DFT results

Sn2Ru2CaB in P4/mmm by r²SCAN => unit cell volume 110.4 Å³, number of formula units Z 1
Cu10Ag12Li12Se3I32 in P3 by r2SCAN+rVV10 => unit cell volume 2140 Å³, number of formula units Z 1
Ti2GeO2 in C2/m by r²SCAN => unit cell volume (40 atoms) 496.4 Å³
AlCu2Sc in Fm-3m by r2SCAN+SOC => conventional cell volume 233.6 Å³, number of formula units Z 4